KNaTiO3 in C2/c, no. 15
functional: GW (G0W0@r2SCAN)
theoretical band gap: 6.43 eV

TlInSiS4 in Pnma, no. 62
functional: HSE06
theoretical band gap: 3.49 eV

magnesium thiogallate in R-3m, no. 166
functional: HSE06
theoretical band gap: 2.29 eV

Cu2SiS3 in Imm2, no. 44, (100) facet, thickness t = 10.9 Å
functional: r2SCAN+D4
theoretical band gap: 0.72 eV
expt.: bulk Cu2SiS3 (phase not stated): band gap 2.56 eV

Ba2RuGe3 in P-62m, no. 189
functional: HSE06
theoretical band gap: 0.00 eV

Sc2Ru3Co in R-3m, +1% uniaxial strain along [0001]
functional: HSE06
theoretical band gap: 0.00 eV

magnesium telluride in P4/nmm, no. 129
functional: HSE06
theoretical band gap: 2.58 eV
expt.: MgTe (phase not stated): band gap 3.5 eV (approximate value)

Rb3BrF2 in Immm, no. 71
functional: HSE06
theoretical band gap: 5.80 eV